Simulation summary

HISS predicts that monoclinic Ti2NbMoSe8 [Cm, No. 8] (+1.5% biaxial strain in the (100) plane, other dimensions held) has a maximum local spin moment of 1.585 μB.

r2SCAN gives monoclinic Ni2Zn2Ga [C2/m, No. 12] a resistivity × MFP, worst axis of 17.0 ×10⁻¹⁶ Ω m².

r2SCAN + SOC predicts that RuAsP [Pmn21] (remark: The undoped crystal's own electrons and holes change the coefficient by 10 μV/K or more up to 10¹⁹ per cm³ at 600 K and up to 10²⁰ at 900 K, and the second set's often at heavier doping and lower temperature too. Those values hang on the gap, and on giving electrons and holes the same relaxation time. r2SCAN usually makes a gap too narrow. HSE06 gives these bands a gap of 0.95 eV) has an intrinsic thermopower at 300 K with a scattering rate proportional to the density of states of -71 uV/K, an intrinsic thermopower at 600 K with a scattering rate proportional to the density of states of -112 uV/K and an intrinsic thermopower at 900 K with a scattering rate proportional to the density of states of -131 uV/K.

r2SCAN gives tetragonal CaRu4Ge6 [I-42m, No. 121] an average Bader volume of Ca of 13.3 Å3, an average Bader volume of Ru of 17.9 Å3 and an average Bader volume of Ge of 17.9 Å3.